Calculated properties

compound & space group & method & spin magnetic moment of Cr [μ_B] & measured \\
\hline
monoclinic chromous sulfide & - & r²SCANh & 3.40 & ordered moment = 3.4 μB (for Cr, 77 K) \\
1T-chromium ditelluride & P$\bar{3}$m1 & MS2 & 2.68 & - \\